{"formula": "MgCdTe₂", "sg": "P4̄m2", "case": "Cd antisite on the Te site (Cd_{Te}), defect formation energy minimized over growth conditions", "xc": "r²SCAN+rVV10 with HSE06 band edges", "remark": "further charges may be stable", "E_form at the VBM (q = +2) [eV]": 0.23, "E_form at the VBM (q = +1) [eV]": 1.47, "E_form at the VBM (q = 0) [eV]": 2.61, "E_form at the VBM (q = -1) [eV]": 4.93, "E_form at the VBM (q = -2) [eV]": 7.33, "E_form at the VBM (q = -3) [eV]": 10.57}